NiSbF (Pmn21, no. 31) by DFT-r2SCAN → magnitude of ms(Ni) with SOC 1.09 μ_B
PuNaKCl6 (P-31c, no. 163) by r2SCAN+rVV10 → magnitude of ms(Pu) with SOC 3.66 μ_B, net μ_spin (SOC) 3.84 μB per formula unit
TlBaNpS4 (I4mm) by r2SCAN+rVV10 → magnitude of ms(Np) with SOC 2.09 μ_B